Computed values

compound  space group  case  functional  result
Ag7Cd6  R-3m, #166  -  r2SCAN+rVV10  ρ 9.55 g/cm3; energy relative to competing phases 70 meV per atom; E_coh per atom 2.32 eV per atom; DOS at E_F 0.30 per eV per atom
Ba3BeON2  P4/mmm, #123  -  hybrid DFT (HSE06)  calculated lowest direct bandgap 1.51 eV; calculated E_g (with SOC) 1.39 eV
Ga3Mo4Se11  P321  -  HSEsol  calculated lowest direct bandgap 1.90 eV; calculated E_g (with SOC) 1.78 eV; ρ 5.93 g/cm3; energy relative to competing phases 2 meV per atom
SrPt8P2  C2/m, #12  -  DFT (r2SCAN)  bulk elastic modulus 190 GPa
Ba6IrPt2Au  R3, #146  -  DFT (r2SCAN)  elastic shear modulus 10.4 GPa; E-modulus 27.7 GPa; transverse contraction ratio 0.33; ρ 6.75 g/cm3; inverse volume compressibility 27.4 GPa; universal anisotropy 0.23
BaIrIn4  Pmma  -  DFT (r2SCAN)  pressure coefficient of the highest-frequency mode 3.9 cm-1/GPa; −d ln ω_max/d ln V 0.90; lowest mode Grüneisen constant from 50 cm-1 upwards 0.9; bulk modulus of elasticity 54 GPa
NpPd2Ge2  I4/mmm, #139  -  DFT (r2SCAN)  Np 6d PDOS per atom integrated over occupied states 2.2; barycentre of the filled part of the Np 6d band referenced to the Fermi energy -2.80 eV; Np 5f PDOS per atom integrated over occupied states 4.1; barycentre of the filled part of the Np 5f band referenced to the Fermi energy -0.95 eV; Pd 4d PDOS per atom integrated over occupied states 9.2; barycentre of the filled part of the Pd 4d band referenced to the Fermi energy -3.46 eV
R-3 CaSnF6(01-12) on C2/m MnPS3(001)  -  -  r2SCAN+rVV10  W_sep 0.189 J m⁻²; shortest distance across the interface 2.87 angstrom; interface dipole Δ 0.371 eV
Ru3As2P10  P1, #1  -  r2SCAN+D3(BJ)-ATM  ΔH_mix relative to RuP4 (P-1) and RuAs4 (P-1) 19.52 meV per atom
Cu2CrS4  P-42m, #111  +2% biaxial strain in the (001) plane, other dimensions held  DFT (LDA)  lowest zone-center optical phonon frequency (negative if imaginary) 93.06 cm⁻¹
Pnma SrCaSi(101) on I-42m Zr3GeO8(101)  -  -  r2SCAN+rVV10 with HSE06 band edges  band offset VBM(SrCaSi) − VBM(Zr3GeO8) 3.80 eV; band offset CBM(SrCaSi) − CBM(Zr3GeO8) -1.07 eV
K2SrMgBr6  P21/c, #14  -  r2SCAN+rVV10  average Bader charge of K 0.85 e; average Bader charge of Sr 1.58 e; average Bader charge of Mg 1.72 e; average Bader charge of Br -0.83 e